DFT (r2SCAN) predicts that V2Co3Ni (Cmmm) has a magnetic moment per formula unit of 0.00 μB.
DFT (r2SCAN) gives C15 UIr2 a net magnetic moment of 2.08 μB/formula unit.
DFT (r2SCAN) predicts that Ru3Co2Rh3 (Pmm2) (remark: another spin order may be lower) has a magnetic moment of 4.80 μB per formula unit.
r2SCAN+rVV10 gives KCu2InCl8 (P-1) a magnetic moment of 0.00 μB per formula unit.
DFT (r2SCAN) predicts that TcIr2 (Cmcm) has a magnetic moment of 0.00 μB/formula unit.
DFT (r2SCAN) gives NbMn6Al2Ge4 (P6/mmm) a magnetic moment of 12.66 μB/formula unit.
r2SCAN+U gives La2Cu2O5 (P4_2/m) a net magnetic moment of 0.00 μB per formula unit.
DFT (r2SCAN) gives Th2CTe (R-3m) a magnetic moment per formula unit of 0.00 μB.
DFT (r2SCAN) gives Ag2ReF7 (C2/c) a net magnetic moment of 0.00 μB per formula unit.
DFT (r2SCAN) predicts that ZrNi4P2 (P42/mnm) has a total spin moment of 0.00 μB per formula unit.
DFT (r2SCAN) predicts that PtHf23N12 (Pmm2) has a net moment of 0.00 μB/formula unit.
DFT (r2SCAN) predicts that Rh2CdGe (Fm-3m) has a magnetic moment of 0.00 μB per formula unit.
DFT (PBEsol) gives Fe4Ge (I4/m) a magnetic moment of 8.17 μB per formula unit.
HSEsol gives alabandite (manganese(II) sulfide) (remark: not the ground state) a total magnetic moment of 5.00 μB/formula unit.
revTPSS predicts that chromium diantimonide (CrSb2) (Pnn2) has a total spin moment of 0.00 μB/formula unit.
r2SCAN+rVV10 predicts that ZrSe2S (P2_1/m) has a total spin moment per formula unit of 0.00 μB.
r2SCAN+rVV10 gives TiVI6 (P-31m) (remark: other calculations of this phase find no net moment) a total magnetic moment of 2.94 μB per formula unit.
DFT (r2SCAN) gives Mg2NiTi5N8 (C2/m) a net magnetisation of 0.00 μB per formula unit.
DFT (PBEsol) predicts that Mn3Co4Pd (P-4m2) (remark: doubtful; another spin order may be lower) has a total spin moment of 2.15 μB per formula unit.
DFT (PBEsol) gives VPtTe4 (P-3m1) (remark: another spin order may be lower) a net magnetic moment of 1.61 μB/formula unit.
DFT (r2SCAN) gives Ca2TeSe (P6_3/mmc) a total spin moment of 0.00 μB per formula unit.
r2SCAN+rVV10 predicts that MnBi2Se2Te2 (R3m) (remark: another spin order may be lower) has a net magnetic moment of 5.00 μB per formula unit.
DFT (r2SCAN) predicts that Fe4CoSiB2 (I4/mcm) has a magnetic moment of 10.12 μB/formula unit.
hybrid DFT (HSE06) predicts that Co6CuAg (Pmm2) (remark: doubtful: the cells may be in different spin or electronic states, so their differences needn't come from the stated change; another spin order may be lower) has a magnetic moment per formula unit of 12.01 μB.
DFT (r2SCAN) gives rubidium disilicate (Rb2Si2O5) (P2_1/c) a net magnetic moment of 0.00 μB/formula unit.
r2SCAN+D4 gives LiCuMoO4 (I-4) a magnetic moment of 0.00 μB/formula unit.
r2SCAN+rVV10 gives Ba10Bi4O3 (I4/mmm) a total spin moment of 0.00 μB/formula unit.
DFT (r2SCAN) gives ScIn2N3 (Cmc2_1) a magnetic moment per formula unit of 0.00 μB.
r2SCAN+rVV10 predicts that Tl2WF6 (I4/mmm) (remark: the magnetic order is undecided) has a total magnetic moment per formula unit of 2.00 μB.
DFT-LDA gives CoFe (Cmmm) a magnetic moment of 4.31 μB per formula unit.
DFT (r2SCAN) gives CrTiTe2 (P-3m1) a total spin moment of 0.00 μB per formula unit.
DFT (r2SCAN) predicts that Zr4CrBi2 (I4/mcm) has a net magnetic moment of 0.02 μB per formula unit.